Simulation summary

Compound	Space group	Case	Functional	Result	experiment
Li11Co2N7	P1	-	r²SCAN	crystal density 2.62 g/cm³; energy above the convex hull of competing phases 49 meV per atom; cohesive energy per atom 3.38 eV/atom	-
pyrite-type MnTe₂	-	-	r²SCAN	crystal density 6.13 g/cm³; energy above the convex hull of competing phases -14 meV per atom; cohesive energy per atom 2.99 eV/atom; total density of states (TDOS) at E_F 0.02 per eV per atom	density = 6.15 g/cm³ (from lattice constant)
wolframite-type FeMoO₄	-	double counting: following, kelvin: 600	PBEsol+DMFT at 600 K, paramagnetic	DMFT gap in the paramagnetic phase 0.9 eV; largest screened local moment along one axis from paramagnetic DMFT 3.7 μB; largest equal-time local moment ⟨m_z²⟩^(1/2) from dynamical mean-field theory (DMFT) 3.78 μB	-
Cr₂GeC MAX phase	-	kelvin: 600	PBEsol+DMFT at 600 K	share of the density of states projected onto magnetic ions at the poorer gap edge in dynamical mean-field theory (0 if there is no gap or a wide band sets it) 0.0 %	-
Ba2PbWO6	R-3	-	HSEsol	mean atomic volume 16 A^3/atom	-
KLiSn2	C2/c	no spin	r²SCAN	mean atomic volume 34 A^3/atom	-
GaBP₂	#115	-	r²SCAN	harmonic average of the effective mass of holes over crystal directions 0.244 m0	-
Li₁₄Ba₂Pt₃	#166	-	r²SCAN	crystal density 4.21 g/cm³; cohesive energy per atom 2.55 eV/atom; total density of states (TDOS) at E_F 0.40 per eV per atom	-